crystal	symmetry	case	theory	remark	result
Al$_{3}$InP$_{3}$As	Pmm2, No. 25	+1.5% equibiaxial strain in (001), other strain components zero	PBEsol	without LO-TO splitting	maximum zone-center phonon frequency (no LO-TO splitting) 423 cm-1
MgH$_{4}$C$_{4}$O$_{6}$	C2/c, No. 15	(110) face, H termination above O	r2SCAN	-	out-of-plane displacement of outer hydrogen atoms (positive away from the slab centre) -0.33 Å
InCu$_{2}$Ba$_{2}$	Immm, No. 71	-	PBEsol	doubtful	cell parameter along the c axis 9.794 Å; avg. NN distance r$_{NN}$ 2.928 Å
Re$_{4}$Si$_{7}$	Cm, No. 8	-	vdW-DF3-opt2	-	unit-cell parameter a 23.218 Å; lattice parameter b 3.152 Å; cell parameter along the c axis 8.318 Å; lattice angle β 92.83 degrees
rutile GeO$_{2}$	-	diffusion of O-site Cl via O vacancies, +3 charge state	HSE06	The guest and the vacancy have formal charges of one sign, so they may repel, and be kept together only by the definition	3D migration energy barrier E$_{m}$ 1.84 eV; highest saddle-point energy for solute jumps 0.53 eV
monoclinic CaO8P2Ti	C2/m	-	r2SCAN	-	B/G ratio 1.43; compressional wave velocity 7.04 km/s; transverse elastic wave velocity v$_{t}$ 4.23 km/s; mean sound velocity v$_{m}$ 4.68 km/s; Debye temperature (Θ$_{D}$) 605 K; minimum lattice thermal conductivity κ$_{min}$ 1.6 W m⁻¹ K⁻¹
SrBe6ON4	C2/c	-	r2SCAN	-	effective mass of holes in the b direction 0.58 m₀; c-axis hole mass m$_{h}$,c 1.4 m₀
Ti (10$\bar{1}$1)/ZnRh$_{2}$O$_{4}$ (111)	-	-	r2SCAN+rVV10	this method failed a lab check: work of separation	interfacial work of separation 5.20 J/m^2
CuAu$_{3}$	I4/mmm, No. 139	-	HSE06	-	incompressibility 142 GPa
SrZrF6	Cmme	(201) surface, ending in 2 F over 2 F and 2 F	r2SCAN	-	calculated forbidden gap width at the crystal surface 6.73 eV
PtSnZrSe$_{6}$	Cm, No. 8	-	r2SCAN	doubtful: it includes the strain energy of another functional's geometry	ΔH$_{f}$ -0.79 eV per atom
BiCuHf	Pmma, No. 51	-	r2SCAN+rVV10	-	Bi 6p PDOS per atom integrated over occupied states 3.4; occupied Bi 6p band centre relative to E$_{F}$ -2.66 eV
BiCrP$_{2}$O$_{8}$	P$\bar{3}$m1, No. 164	-	r2SCAN+U	-	electron effective mass in the ab plane 2.6 m₀; electron effective mass along the c axis 7.3 m₀
IrAs$_{3}$ (110) deposited on BaGeO$_{3}$ (001)	-	-	r2SCAN+rVV10 with HSE06 band edges	-	valence band discontinuity ΔE$_{v}$ (positive if higher in IrAs$_{3}$) 3.83 eV; conduction band discontinuity ΔE$_{c}$ (positive if higher in IrAs$_{3}$) -0.95 eV
Ga$_{2}$CaGeN$_{4}$	I$\bar{4}$2m, No. 121	-	r2SCAN	-	ΔH$_{f}$ -0.59 eV per atom
GaAl$_{3}$As$_{2}$Bi$_{2}$	P3m1, No. 156	in the unit cell of GaAl$_{3}$As$_{2}$Sb$_{2}$	r2SCAN	-	frequency of the lowest Γ-point optical mode (negative values denote imaginary frequencies) 30.43 cm-1
Li$_{2}$Mo$_{2}$O$_{11}$Se$_{2}$	Pmn2$_{1}$, No. 31	-	B3LYP	-	atomic volume 13.6 A^3/atom
PuCrRa$_{2}$O$_{6}$	Fm$\bar{3}$m, No. 225	-	HSE06	-	max. abs. magnetic moment per Pu atom (within atomic spheres) 2.88 μB; max. abs. magnetic moment per Cr atom (within atomic spheres) 2.52 μB
Al$_{4}$ZnAg$_{3}$Ba$_{2}$	P$\bar{4}$m2, No. 115	-	r2SCAN	-	atomic volume 23.5 A^3/atom
C$_{6}$H$_{10}$Cl$_{4}$N$_{4}$Pt	P$\bar{1}$, No. 2	under an applied pressure of 1 GPa	optB88-vdW	-	average electron effective mass 2.37 m₀
InLaF$_{6}$	Fm$\bar{3}$m, No. 225	-	HSE06	-	atomic volume 21.4 A^3/atom
ThCr2Si2-type LaCo2Si2	I4/mmm	-	r2SCAN	-	d ln M/d ln V 3.32; bulk modulus B 106 GPa
Ga$_{4}$IrRhY$_{2}$	Amm2, No. 38	-	r2SCAN	-	Y 4d PDOS per atom integrated over occupied states 2.0; occupied Y 4d band centre relative to E$_{F}$ -2.65 eV; Rh 4d PDOS per atom integrated over occupied states 8.4; occupied Rh 4d band centre relative to E$_{F}$ -2.49 eV; Ir 5d PDOS per atom integrated over occupied states 8.0; occupied Ir 5d band centre relative to E$_{F}$ -2.68 eV
Nb$_{2}$InAlO$_{8}$	P2, No. 3	-	SevenNet-l3i5+D3(BJ) (machine-learned potential)	-	polycrystalline transverse sound velocity 3.313 km/s; θ$_{D}$^el 493.9 K
In$_{2}$MgSeSTe$_{2}$	Pc, No. 7	-	HSE06	-	energy measured from that of the P1 ordering with an unlike-pair fraction of 67% 12.46 meV per atom
Sc$_{2}$GaInN$_{4}$	R3m, No. 160	-	HISS	-	calculated energy gap 3.02 eV
Ga$_{8}$IrSc$_{2}$	P4/mmm, No. 123	-	r2SCAN	-	modulus of rigidity 43.0 GPa; modulus of elasticity 112 GPa; transverse contraction ratio 0.31; theoretical density 7.47 g/cm3; bulk modulus B 96.1 GPa; universal elastic anisotropy (A$_{U}$) 0.41
W$_{2}$B	I4/mcm, No. 140	Se at the B position, 1 out of 8	TM	doubtful: it includes the strain energy of another functional's geometry	ΔE$_{sub}$ 4.02 eV
Cu (111) coating on WO$_{3}$ (001) (monoclinic tungsten trioxide type)	-	-	r2SCAN+rVV10 with HSE06 band edges	-	barrier height Φ$_{Bn}$ 0.214 eV
In6GaBi	P4/mmm	-	HSE06	-	density of states within about 0.2 eV of the Fermi energy 0.388 states/eV per atom
MoEr$_{2}$O$_{6}$	C2/c, No. 15	-	r2SCAN shifted to the HSE06 gap	4f levels left out	direct absorption edge (α = 1 μm⁻¹) 3.91 eV; calculated excess of the optical onset over the energy gap 0.62 eV; direct absorption edge (α = 10 μm⁻¹) 4.31 eV; direct absorption coefficient at 589 nm 0.00 per μm; theoretical maximum power conversion efficiency of a 0.5 μm thick solar cell from direct absorption 0.4 %
IrSiS	P2$_{1}$/c, No. 14	interstitial H	DD-RSH-CAM	further charges may be stable	(+1/−1) transition level above the valence band 1.11 eV; (+1/−1) transition level below the conduction band 0.51 eV